Calculated properties

PdS2Se3Y6 in #12 by DFT-r2SCAN => states at the Fermi level per eV per atom of its element (Y 4d) 0.63, states at the Fermi level per eV per atom of its element (Pd 4d) 0.093, states at the Fermi level per eV per atom of its element (Se 4p) 0.082, states at the Fermi level per eV per atom of its element (S 3p) 0.046
GeSi2Sr2 in #12 by DFT-r2SCAN => states at the Fermi level per eV per atom of its element (Sr 4d) 0.34, states at the Fermi level per eV per atom of its element (Ge 4s) 0.075, states at the Fermi level per eV per atom of its element (Ge 4p) 0.24, states at the Fermi level per eV per atom of its element (Si 3p) 0.38
Hf5In4Ir2 in #55 by DFT-r2SCAN => states at the Fermi level per eV per atom of its element (Hf 5d) 0.27, states at the Fermi level per eV per atom of its element (Ir 5d) 0.23, states at the Fermi level per eV per atom of its element (In 5s) 0.019, states at the Fermi level per eV per atom of its element (In 5p) 0.11
Ti5GeSb3 in P63/mcm by DFT-r2SCAN => states at the Fermi level per eV per atom of its element (Ti 3d) 0.95, states at the Fermi level per eV per atom of its element (Ge 4s) 0.007, states at the Fermi level per eV per atom of its element (Ge 4p) 0.088, states at the Fermi level per eV per atom of its element (Sb 5s) 0.007, states at the Fermi level per eV per atom of its element (Sb 5p) 0.075
InMg2Rh5Si2 in #127 by DFT-r2SCAN => states at the Fermi level per eV per atom of its element (Rh 4d) 0.35, states at the Fermi level per eV per atom of its element (In 5s) 0.024, states at the Fermi level per eV per atom of its element (In 5p) 0.31, states at the Fermi level per eV per atom of its element (Si 3p) 0.17
Ti2NbPt9 in P4/mmm by DFT-r2SCAN => states at the Fermi level per eV per atom of its element (Ti 3d) 1.49, states at the Fermi level per eV per atom of its element (Nb 4d) 2.06, states at the Fermi level per eV per atom of its element (Pt 5d) 0.25
MoRuV2 in #225 by DFT-r2SCAN => states at the Fermi level per eV per atom of its element (V 3d) 0.35, states at the Fermi level per eV per atom of its element (Mo 4d) 0.25, states at the Fermi level per eV per atom of its element (Ru 4d) 0.13
CdFrTe3Yb in #63 by r2SCAN+rVV10 => states at the Fermi level per eV per atom of its element (Yb 5d) 0.042, states at the Fermi level per eV per atom of its element (Yb 4f) 2.40, states at the Fermi level per eV per atom of its element (Cd 4d) 0.014, states at the Fermi level per eV per atom of its element (Te 5s) 0.004, states at the Fermi level per eV per atom of its element (Te 5p) 0.49
MgRuSc in #63 by DFT-r2SCAN => states at the Fermi level per eV per atom of its element (Sc 3d) 0.39, states at the Fermi level per eV per atom of its element (Ru 4d) 0.36
Hf3Mo2Ag in P4/mmm by DFT-r2SCAN => states at the Fermi level per eV per atom of its element (Hf 5d) 0.58, states at the Fermi level per eV per atom of its element (Mo 4d) 1.17, states at the Fermi level per eV per atom of its element (Ag 4d) 0.056
MgPd2Sr8 in #12 by DFT-r2SCAN => states at the Fermi level per eV per atom of its element (Sr 4d) 0.87, states at the Fermi level per eV per atom of its element (Pd 4d) 0.096
Ba6ClGe2I3 in #12 by r2SCAN+rVV10 => states at the Fermi level per eV per atom of its element (Ba 5d) 0.12, states at the Fermi level per eV per atom of its element (Ge 4s) 0.00, states at the Fermi level per eV per atom of its element (Ge 4p) 0.36, states at the Fermi level per eV per atom of its element (I 5p) 0.005, states at the Fermi level per eV per atom of its element (Cl 3p) 0.001
La5MgZn4 in #123 by DFT-r2SCAN => states at the Fermi level per eV per atom of its element (La 5d) 1.46, states at the Fermi level per eV per atom of its element (La 4f) 0.12, states at the Fermi level per eV per atom of its element (Zn 3d) 0.020
CaCu2Ga4Ni in #166 by DFT-r2SCAN => states at the Fermi level per eV per atom of its element (Ca 3d) 0.31, states at the Fermi level per eV per atom of its element (Ni 3d) 0.44, states at the Fermi level per eV per atom of its element (Cu 3d) 0.093, states at the Fermi level per eV per atom of its element (Ga 4s) 0.041, states at the Fermi level per eV per atom of its element (Ga 4p) 0.31
Mo3Rh5 in #38 by DFT-r2SCAN => states at the Fermi level per eV per atom of its element (Mo 4d) 0.87, states at the Fermi level per eV per atom of its element (Rh 4d) 0.68
Hf4N3 in #160 by DFT-r2SCAN => states at the Fermi level per eV per atom of its element (Hf 5d) 0.52, states at the Fermi level per eV per atom of its element (N 2p) 0.10
RhSi4 in #152 by DFT-r2SCAN => states at the Fermi level per eV per atom of its element (Rh 4d) 0.16, states at the Fermi level per eV per atom of its element (Si 3p) 0.25
FeHfO6Sr2 in #123 by r2SCAN+U => states at the Fermi level per eV per atom of its element (Sr 4d) 0.001, states at the Fermi level per eV per atom of its element (Fe 3d) 0.14, states at the Fermi level per eV per atom of its element (Hf 5d) 0.012, states at the Fermi level per eV per atom of its element (O 2p) 0.078
La3YRh8 in R3m by DFT-r2SCAN => states at the Fermi level per eV per atom of its element (La 5d) 0.24, states at the Fermi level per eV per atom of its element (La 4f) 0.032, states at the Fermi level per eV per atom of its element (Y 4d) 0.19, states at the Fermi level per eV per atom of its element (Rh 4d) 0.44
Cu3FeZn4 in #123 by DFT-r2SCAN => states at the Fermi level per eV per atom of its element (Fe 3d) 0.75, states at the Fermi level per eV per atom of its element (Cu 3d) 0.070, states at the Fermi level per eV per atom of its element (Zn 3d) 0.008
Al9La3Pd2 in #71 by DFT-r2SCAN => states at the Fermi level per eV per atom of its element (La 5d) 0.65, states at the Fermi level per eV per atom of its element (La 4f) 0.051, states at the Fermi level per eV per atom of its element (Pd 4d) 0.14, states at the Fermi level per eV per atom of its element (Al 3p) 0.18
GdAl3C3 in P63/mmc by DFT-r2SCAN => states at the Fermi level per eV per atom of its element (Gd 5d) 0.052, states at the Fermi level per eV per atom of its element (Gd 4f) 0.002, states at the Fermi level per eV per atom of its element (Al 3p) 0.003, states at the Fermi level per eV per atom of its element (C 2p) 0.027
ScHfRhPt in F-43m by DFT-r2SCAN => states at the Fermi level per eV per atom of its element (Sc 3d) 0.54, states at the Fermi level per eV per atom of its element (Hf 5d) 0.76, states at the Fermi level per eV per atom of its element (Rh 4d) 0.51, states at the Fermi level per eV per atom of its element (Pt 5d) 0.33
CrMgRh14 in #123 by DFT-r2SCAN => states at the Fermi level per eV per atom of its element (Cr 3d) 0.84, states at the Fermi level per eV per atom of its element (Rh 4d) 1.05
Al2BaSi2 in #139 by DFT-r2SCAN => states at the Fermi level per eV per atom of its element (Ba 5d) 0.14, states at the Fermi level per eV per atom of its element (Al 3p) 0.047, states at the Fermi level per eV per atom of its element (Si 3p) 0.26
BaCaGe2 in #62 by DFT-r2SCAN => states at the Fermi level per eV per atom of its element (Ba 5d) 0.25, states at the Fermi level per eV per atom of its element (Ca 3d) 0.27, states at the Fermi level per eV per atom of its element (Ge 4s) 0.016, states at the Fermi level per eV per atom of its element (Ge 4p) 0.15
Ba2Ga4InPt3 in #115 by DFT-r2SCAN => states at the Fermi level per eV per atom of its element (Ba 5d) 0.62, states at the Fermi level per eV per atom of its element (Pt 5d) 0.32, states at the Fermi level per eV per atom of its element (In 5s) 0.043, states at the Fermi level per eV per atom of its element (In 5p) 0.28, states at the Fermi level per eV per atom of its element (Ga 4s) 0.050, states at the Fermi level per eV per atom of its element (Ga 4p) 0.66
Cr3Na4NiSe8 in #166 by DFT-r2SCAN => states at the Fermi level per eV per atom of its element (Ni 3d) 0.42, states at the Fermi level per eV per atom of its element (Cr 3d) 0.039, states at the Fermi level per eV per atom of its element (Se 4p) 0.18
Ag4Au5Mg in #123 by DFT-r2SCAN => states at the Fermi level per eV per atom of its element (Ag 4d) 0.043, states at the Fermi level per eV per atom of its element (Au 5d) 0.068
PtRhS4 in #12 by r2SCAN+rVV10 => states at the Fermi level per eV per atom of its element (Pt 5d) 0.11, states at the Fermi level per eV per atom of its element (Rh 4d) 0.37, states at the Fermi level per eV per atom of its element (S 3p) 0.26
Co2TeSeBr2 in Pmm2 by r2SCAN+rVV10 => states at the Fermi level per eV per atom of its element (Co 3d) 0.28, states at the Fermi level per eV per atom of its element (Te 5s) 0.018, states at the Fermi level per eV per atom of its element (Te 5p) 0.081, states at the Fermi level per eV per atom of its element (Se 4p) 0.12, states at the Fermi level per eV per atom of its element (Br 4p) 0.087
Ca2NSnSr in #123 by r2SCAN+rVV10 => states at the Fermi level per eV per atom of its element (Sr 4d) 0.55, states at the Fermi level per eV per atom of its element (Ca 3d) 0.25, states at the Fermi level per eV per atom of its element (Sn 5s) 0.008, states at the Fermi level per eV per atom of its element (Sn 5p) 1.52, states at the Fermi level per eV per atom of its element (N 2p) 0.35